Computed values

| formula | symmetry | case | method | remark | result |
|---|---|---|---|---|---|
| rocksalt BaTe | - | Te-site vacancy (V_Te) | r²SCAN+rVV10 with HSE06 band edges | further charges may be stable | number of unpaired electrons (q = +2) 0.00; number of unpaired electrons (q = +1) 1; number of unpaired electrons (q = 0) 0.00 |
| WOF4 | I4 | N atom occupying an O lattice site (N_O) | r²SCAN+rVV10 with HSE06 band edges | further charges may be stable | number of unpaired electrons (q = +3) 0.00; number of unpaired electrons (q = +1) 2; number of unpaired electrons (q = 0) 1; number of unpaired electrons (q = -1) 0.00 |
| ZnS (zinc sulfide) | P3m1 | Cu atom occupying a Zn lattice site (Cu_Zn), 1b position, fractional coordinates 1/3, 2/3, 0.75 | r²SCAN with HSE06 band edges | further charges may be stable | number of unpaired electrons (q = 0) 1; number of unpaired electrons (q = -1) 0.00 |
| RbHSO4 | Pc | Sr atom occupying a Rb lattice site (Sr_Rb), 2a site at (0.25, 0.42, 0.33) | r²SCAN with HSE06 band edges | further charges may be stable | number of unpaired electrons (q = +1) 0.00; number of unpaired electrons (q = 0) 1 |
| KPt2S3 (potassium platinum sulfide) | R-3m | H interstitial (H_i) | r²SCAN with HSE06 band edges | - | number of unpaired electrons (q = +1) 0.00; number of unpaired electrons (q = 0) 1; number of unpaired electrons (q = -1) 0.00 |
| LaVO4 | P21/c | V vacancy | r²SCAN with HSE06 band edges | - | number of unpaired electrons (q = +2) 1; number of unpaired electrons (q = +1) 0.00; number of unpaired electrons (q = 0) 1; number of unpaired electrons (q = -2) 1; number of unpaired electrons (q = -3) 0.00 |
| RbLuO2 (rubidium lutetium oxide) | R-3m | Ce atom occupying a Lu lattice site (Ce_Lu) | r²SCAN with HSE06 band edges | - | number of unpaired electrons (q = +1) 0.00; number of unpaired electrons (q = 0) 1 |
| CdAlSbTe | R3m | Sb on the Te site (Sb_Te) | r²SCAN+rVV10 with HSE06 band edges | - | number of unpaired electrons (q = 0) 1; number of unpaired electrons (q = -1) 0.00 |
| 4H-SnS2 | P63mc | F on S's site, site 2b at 1/3 2/3 0.38 | r²SCAN+rVV10 with HSE06 band edges | further charges may be stable | number of unpaired electrons (q = +1) 0.00; number of unpaired electrons (q = 0) 1 |
| Ba4B2ON4 | Cmce | B-site vacancy (V_B) | r²SCAN with HSE06 band edges | - | number of unpaired electrons (q = +3) 0.00; number of unpaired electrons (q = +2) 1; number of unpaired electrons (q = +1) 2; number of unpaired electrons (q = 0) 1; number of unpaired electrons (q = -1) 0.00; number of unpaired electrons (q = -3) 0.00 |
| MgBe2Te3 (magnesium beryllium telluride) | Cc | Be-site vacancy (V_Be), 4a site at (0.5, 0.24, 0.99) | r²SCAN+rVV10 with HSE06 band edges | further charges may be stable | number of unpaired electrons (q = -1) 1; number of unpaired electrons (q = -2) 0.00 |
| BeZnSi2P4 | I-4 | Ce atom occupying a Zn lattice site (Ce_Zn) | r²SCAN with HSE06 band edges | - | number of unpaired electrons (q = +2) 0.00; number of unpaired electrons (q = +1) 1; number of unpaired electrons (q = 0) 2 |
| Rb2ThF6 (rubidium thorium fluoride) | P-62m | F self-interstitial (F_i) | r²SCAN with HSE06 band edges | - | number of unpaired electrons (q = +1) 0.00; number of unpaired electrons (q = 0) 1; number of unpaired electrons (q = -1) 0.00 |
| Wadsley–Roth Nb9O21(PO4) | I-4 | W atom occupying a Nb lattice site (W_Nb), 2a site at (0, 0, 0) | r²SCAN with HSE06 band edges | By its imaginary polar vibration the perfect crystal would distort at 0 K, and these numbers are for the undistorted form | number of unpaired electrons (q = +1) 0.00; number of unpaired electrons (q = 0) 1 |
| Sr2Zr3O8 (strontium zirconium oxide) | C2/m | Ni atom occupying a Zr lattice site (Ni_Zr), 4h position, fractional coordinates 0, 0.26, 0.5 | r²SCAN with HSE06 band edges | further charges may be stable | number of unpaired electrons (q = +3) 1; number of unpaired electrons (q = +2) 0.00; number of unpaired electrons (q = 0) 0.00; number of unpaired electrons (q = -2) 2; number of unpaired electrons (q = -3) 1; number of unpaired electrons (q = -4) 0.00 |
| ZnBeTe2 (zinc beryllium telluride) | Pmn21 | Mn atom occupying a Zn lattice site (Mn_Zn) | r²SCAN+rVV10 with HSE06 band edges | - | number of unpaired electrons (q = 0) 5; number of unpaired electrons (q = -1) 4 |
| CuBO2 | I-42d | B-site vacancy (V_B) | r²SCAN with HSE06 band edges | - | number of unpaired electrons (q = -2) 1; number of unpaired electrons (q = -3) 0.00 |
| Ba3P6O6N8 | P-3 | C atom occupying a N lattice site (C_N), Wyckoff position 2d (1/3, 2/3, 0.57) | r²SCAN with HSE06 band edges | further charges may be stable | number of unpaired electrons (q = 0) 1; number of unpaired electrons (q = -1) 0.00 |
| SrV2O6 (strontium vanadium oxide) | C2/m | Cl atom occupying an O lattice site (Cl_O), on the 4i (0.32, 0, 0.85) site | r²SCAN with HSE06 band edges | further charges may be stable; The perfect crystal gains by a distortion that a defect or a carrier set off in another calculation, so it is probably unstable at 0 K, and these numbers are for the undistorted form | number of unpaired electrons (q = +1) 0.00; number of unpaired electrons (q = 0) 1 |
| CuNbO3 (copper niobium oxide) | C2/m | O self-interstitial (O_i) | r²SCAN with HSE06 band edges | - | number of unpaired electrons (q = -1) 1; number of unpaired electrons (q = -2) 0.00 |
| chalcopyrite CuAlSe2 | I-42d | Al vacancy | r²SCAN with HSE06 band edges | further charges may be stable | number of unpaired electrons (q = -1) 2; number of unpaired electrons (q = -2) 1; number of unpaired electrons (q = -3) 0.00 |
| Y6WO12 (yttrium tungsten oxide) | R-3 | Y self-interstitial (Y_i) | r²SCAN with HSE06 band edges | further charges may be stable | number of unpaired electrons (q = +3) 0.00; number of unpaired electrons (q = +2) 1; number of unpaired electrons (q = +1) 0.00 |
| AgCu2TaSe4 (silver copper tantalum selenide) | P-42m | H interstitial (H_i) | r²SCAN+rVV10 with HSE06 band edges | - | number of unpaired electrons (q = +1) 0.00; number of unpaired electrons (q = 0) 1; number of unpaired electrons (q = -1) 0.00 |
| delafossite AgScO2 | R-3m | Sc self-interstitial (Sc_i) | r²SCAN with HSE06 band edges | - | number of unpaired electrons (q = +3) 0.00; number of unpaired electrons (q = +2) 1; number of unpaired electrons (q = +1) 0.00; number of unpaired electrons (q = 0) 1; number of unpaired electrons (q = -1) 0.00; number of unpaired electrons (q = -2) 1 |
| pre-perovskite PbTiO3 | - | Pb self-interstitial (Pb_i) | r²SCAN with HSE06 band edges | further charges may be stable | number of unpaired electrons (q = +2) 0.00; number of unpaired electrons (q = +1) 1; number of unpaired electrons (q = 0) 0.00 |
| ordered SiSe0.5S1.5 | Cm | Se on the S site (Se_S), 2a site at (0.62, 0, 0.32) | r²SCAN+rVV10 with HSE06 band edges | - | number of unpaired electrons (q = +1) 1; number of unpaired electrons (q = 0) 0.00 |
| HgPbP14 (mercury lead phosphide) | Pnma | C atom occupying a P lattice site (C_P), Wyck. 4c, x/a = 0.09, y/b = 0.25, z/c = 0.39 | r²SCAN with HSE06 band edges | further charges may be stable | number of unpaired electrons (q = 0) 1; number of unpaired electrons (q = -1) 0.00 |
| AgCd2AlTe4 (silver cadmium aluminum telluride) | I-42m | Ag on the Cd site (Ag_Cd) | r²SCAN+rVV10 with HSE06 band edges | - | number of unpaired electrons (q = 0) 1; number of unpaired electrons (q = -1) 0.00 |
| C16H12K2O6 | P21/c | H vacancy, site 4e at 0.19 0.71 0.24 | r²SCAN+rVV10 with HSE06 band edges | - | number of unpaired electrons (q = +1) 0.00; number of unpaired electrons (q = 0) 1; number of unpaired electrons (q = -1) 0.00 |
| MgSeO4 | Cmcm | Cl atom occupying an O lattice site (Cl_O), frac. coords [0, 0.24, 0.04], Wyckoff symbol 8f | r²SCAN with HSE06 band edges | - | number of unpaired electrons (q = +1) 0.00; number of unpaired electrons (q = 0) 1; number of unpaired electrons (q = -1) 0.00 |
| tetragonal YPO4 | - | Zr atom occupying an Y lattice site (Zr_Y) | r²SCAN with HSE06 band edges | - | number of unpaired electrons (q = +1) 0.00; number of unpaired electrons (q = 0) 1 |
| Li5ReO6 (lithium rhenium oxide) | C2/m | Mo atom occupying a Re lattice site (Mo_Re) | r²SCAN with HSE06 band edges | - | number of unpaired electrons (q = +3) 0.00; number of unpaired electrons (q = +1) 0.00; number of unpaired electrons (q = 0) 1; number of unpaired electrons (q = -1) 0.00 |